Calculated properties

Q: What does r2SCAN give for La5Rh (C2/m, No. 12)?
A: The unit cell volume is 403.6 Å³ and the number of atoms in the cell is 12.

Q: What does r2SCAN give for BaMnN3 (Cmcm, No. 63)?
A: The unit cell volume is 300.4 Å³ and the number of formula units Z is 4.

Task: estimate the N12 result for LiRhSSe (R3m, No. 160).
Answer: unit cell volume (hexagonal axes) 209.2 Å³ and number of formula units Z 3

Q: What does MACE-MPA-0 (machine-learned potential) give for Rb2Li2ThO4 (C2/m, No. 12)?
A: The unit cell volume is 316.1 Å³ and the number of atoms in the cell is 18.

Q: What does PET-OMat-S (machine-learned potential) give for Mn2Fe2PtNi3 (C2/m, No. 12)?
A: The unit cell volume (16 atoms) is 196.9 Å³.

Q: What does OFR2 give for ZrCo3B2 (P6/mmm, No. 191)?
A: The unit cell volume (Z = 1) is 60.49 Å³.

Task: estimate the LDA result for RhAl5 (P4/mmm).
Answer: unit cell volume (Z = 1) 90.32 Å³ and volume per atom 15.05 Å³

Task: estimate the r2SCAN result for BaGeO2(SO4) (P21/c, No. 14).
Answer: unit cell volume (Z = 8) 1053 Å³